DFT results

Task: estimate the r2SCAN shifted to the HSE06 gap result for CaY<sub>2</sub>Si<sub>2</sub>S<sub>8</sub> in Cc.
Answer: refractive index at long wavelengths 2.30, electronic permittivity 5.29, refractive index at 589 nm 2.39, birefringence at long wavelengths 0.048, birefringence at 589 nm 0.051 and Abbe number 19

Q: What does r2SCAN+rVV10 shifted to the HSE06 gap give for cesium plutonium oxide (Cs<sub>4</sub>PuO<sub>5</sub>) in I4?
A: The refractive index at long wavelengths is 1.86, the electronic permittivity is 3.47, the refractive index at 589 nm is 1.91, the birefringence at long wavelengths is 0.084, the birefringence at 589 nm is 0.085 and the Abbe number is 27.

Task: estimate the r2SCAN shifted to the HSE06 gap result for orthorhombic CuGeO<sub>3</sub> in Pmma.
Answer: refractive index at long wavelengths 1.86, electronic permittivity 3.45, refractive index at 589 nm 1.90, birefringence at long wavelengths 0.151, birefringence at 589 nm 0.177 and Abbe number 25
Experiment gives it an electronic permittivity of 3 (along y).

Q: What does r2SCAN shifted to the HSE06 gap give for strontium niobium oxide (Sr<sub>3</sub>Nb<sub>2</sub>O<sub>8</sub>) in R-3m?
A: The refractive index at long wavelengths is 1.90, the electronic permittivity is 3.59, the refractive index at 589 nm is 1.93, the birefringence at long wavelengths is 0.025, the birefringence at 589 nm is 0.025 and the Abbe number is 40.

Task: estimate the r2SCAN shifted to the HSE06 gap result for calcium palladium oxide (Ca<sub>6</sub>PdO<sub>8</sub>) in Fm-3m.
Answer: refractive index at long wavelengths 1.96, electronic permittivity 3.85, refractive index at 589 nm 2.03, Abbe number 20, onset of direct absorption at 1 per μm 3.78 eV and theoretical onset above band gap 0.51 eV

Q: What does r2SCAN shifted to the HSE06 gap give for rubidium neptunium oxide (Rb<sub>3</sub>NpO<sub>4</sub>) in P2/c?
A: The refractive index at long wavelengths is 1.80, the electronic permittivity is 3.25, the refractive index at 589 nm is 1.84, the birefringence at long wavelengths is 0.114, the birefringence at 589 nm is 0.132 and the Abbe number is 22.

Task: estimate the r2SCAN shifted to the HSE06 gap result for cubic elpasolite Cs<sub>2</sub>NaGdF<sub>6</sub>.
Answer: refractive index at long wavelengths 1.50, electronic permittivity 2.24, refractive index at 589 nm 1.51, Abbe number 92, onset of direct absorption at 1 per μm 8.94 eV and theoretical onset above band gap 0.11 eV

Task: estimate the r2SCAN shifted to the HSE06 gap result for scandium indium sulfide (Sc<sub>3</sub>InS<sub>6</sub>) in R3.
Answer: refractive index at long wavelengths 2.65, electronic permittivity 7.01, refractive index at 589 nm 2.90, birefringence at long wavelengths 0.004, birefringence at 589 nm 0.016 and onset of direct absorption at 1 per μm 2.84 eV